Calculated properties

When Ag14Mn2Te9 (P-1) is calculated with r²SCAN+rVV10, the me* (DOS) is 0.074 mₑ, the conduction band effective density of states Nc at 300 K is 5e+17 per cm³, the gap to the next-higher conduction band in the same spin channel is 0.78 eV, the effective mass (holes) is 0.39 mₑ, the mdh* is 0.54 mₑ and the VB effective density of states at 300 K is 1e+19 per cm³.